Simulation summary

formula & symmetry & method & remark & result \\
\hline
MgHfOs2C4 & P4mm & PBE & - & unit-cell volume (Z = 1) 97.54 Å³ \\
Ta$_{2}$W$_{2}$Mo & I4mm & EAM (force field) & - & unit-cell volume (Z = 2) 165.7 Å³; volume per atom 16.57 Å³ \\
ZrGeO$_{4}$ & R$\bar{3}$m & LDA & - & unit-cell volume (hexagonal axes, 18 atoms) 176.4 Å³ \\
SnClI & Pnma & r²SCAN+rVV10 & - & unit-cell volume 379.4 Å³; number of atoms in the cell 12 \\
PbTa5C3Ge3 & P3m1 & MACE-MPA-0 (machine-learned potential) & doubtful: it relaxed to a cell whose proportions differ from the given one's by over 8% & unit-cell volume 216.9 Å³; number of formula units Z 1; volume per atom 18.07 Å³ \\
NaCuPaSe$_{4}$ & P2$_{1}$/m & r2SCAN & - & unit-cell volume 338.1 Å³; number of atoms in the cell 14 \\
Al$_{15}$C$_{8}$BiS$_{8}$ & C2 & r²SCANh & - & unit-cell volume (Z = 2) 1004 Å³ \\
Ag$_{5}$I$_{4}$Cl & R3m & r²SCAN+rVV10 & - & unit-cell volume (hexagonal axes, 30 atoms) 982.8 Å³ \\